formula  space group  functional  remark  result
HfNbO4  I41md, no. 109  PBEsol+U  signs depend on the cell's orientation  piezoelectric strain coefficient d15 1.4 pC/N; piezoelectric strain coefficient d31 0.4 pC/N; piezoelectric strain coefficient d33 0.0 pC/N
Ag4HgGe2S7  Cc, no. 9  r2SCAN meta-GGA  signs depend on the cell's orientation  piezoelectric strain coefficient d11 -0.5 pC/N; piezoelectric strain coefficient d12 -7.5 pC/N; piezoelectric strain coefficient d13 5.5 pC/N; piezoelectric strain coefficient d15 10.6 pC/N; piezoelectric strain coefficient d24 -13.2 pC/N; piezoelectric strain coefficient d26 -26.8 pC/N
GdCr3(BO3)4  R32, no. 155  r2SCAN+U and HSE06  signs depend on the cell's orientation  piezoelectric strain coefficient d11 -6.1 pC/N; piezoelectric strain coefficient d14 12.7 pC/N
CaPtTeO6  P312, no. 149  r2SCAN meta-GGA  signs depend on the cell's orientation  piezoelectric strain coefficient d14 -1.4 pC/N; piezoelectric strain coefficient d22 -1.8 pC/N
CaY2MoO6  P1  r2SCAN+U and HSE06  signs depend on the cell's orientation  piezoelectric strain coefficient d21 0.3 pC/N; piezoelectric strain coefficient d22 0.3 pC/N; piezoelectric strain coefficient d23 0.4 pC/N; piezoelectric strain coefficient d24 -0.6 pC/N; piezoelectric strain coefficient d25 0.9 pC/N; piezoelectric strain coefficient d26 3.4 pC/N
Cu2ZnSnSeS3  P1, no. 1  r2SCAN meta-GGA  signs depend on the cell's orientation  piezoelectric strain coefficient d21 -0.7 pC/N; piezoelectric strain coefficient d22 0.2 pC/N; piezoelectric strain coefficient d23 0.0 pC/N; piezoelectric strain coefficient d24 1.2 pC/N; piezoelectric strain coefficient d25 3.1 pC/N; piezoelectric strain coefficient d26 -0.3 pC/N
BaSrMgTeO6  F-43m, no. 216  r2SCAN meta-GGA  signs depend on the cell's orientation  piezoelectric strain coefficient d14 -3.0 pC/N
Mg3Cr2O8  C2221, no. 20  r2SCAN+U and HSE06  signs depend on the cell's orientation  piezoelectric strain coefficient d14 6.5 pC/N; piezoelectric strain coefficient d25 -4.8 pC/N; piezoelectric strain coefficient d36 -5.5 pC/N